Calculated properties

BiTaO₄ (bismuth tantalate) [Pnna]
functional: optB88-vdW
volume of the conventional unit cell: 337.9 Å³
number of formula units Z: 4
volume per atom: 14.08 Å³

orthorhombic bismuth selenide [Pnma]
functional: PBEsol
cell volume: 549.0 Å³
number of atoms in the cell: 20

RhSiV₆ [Pm3̄]
functional: vdW-DF3-opt1
cell volume V (Z = 1): 103.4 Å³

AgAl₅Se₆Te₂ [P2]
functional: r²SCAN+rVV10
unit cell volume: 364.1 Å³
number of formula units Z: 1

WC (tungsten carbide) [P2₁/m]
functional: r2SCAN
unit-cell volume: 45.62 Å³
number of formula units Z: 2

TiNb2B6 [R-3m]
functional: r2SCAN
conventional cell volume (hexagonal axes, 27 atoms): 243.1 Å³

Cu₃HgPd₂ [P4/mmm]
functional: BEEF-vdW
unit cell volume (6 atoms): 91.10 Å³

Ba₃Fe₂RuS₉ [P3̄m1]
functional: HSE06
remark: doubtful
unit cell volume: 329.9 Å³
number of atoms in the cell: 15
volume per atom: 21.99 Å³

BiSe₄Tl₂Y [P2/m]
functional: r2SCAN
unit cell volume (8 atoms): 237.8 Å³

Bi₂Ge₂O₇ [C2/m]
functional: HSE06
conventional cell volume (Z = 2): 328.7 Å³

ZrHSeCl [R3m]
functional: r²SCAN+rVV10
cell volume V (hexagonal axes, Z = 3): 216.2 Å³

ordered Si₀.₃Ge₀.₇ [R3m]
functional: GFN1-xTB (tight binding)
unit cell volume (hexagonal axes): 707.0 Å³
number of atoms in the cell: 30

Cu₂GaITe₂ [I4̄m2]
functional: r²SCANh
unit cell volume: 329.2 Å³
number of formula units Z: 2

KAgH3 [I4/mmm]
functional: r2SCAN
volume of the unit cell: 270.6 Å³
number of formula units Z: 4
volume per atom: 13.53 Å³

Ca₂InN [Cmcm]
functional: PET-MAD-S 1.6 (machine-learned potential)
unit cell volume: 351.5 Å³
number of formula units Z: 4
volume per atom: 21.97 Å³

chalcopyrite copper gallium telluride
functional: r²SCAN+rVV10
unit cell volume (16 atoms): 431.7 Å³
volume per atom: 26.98 Å³